Computed values

DFT (r2SCAN) gives IrSi on top of Si(111), with interfacial O a specific interface energy γi of -0.51 J/m^2.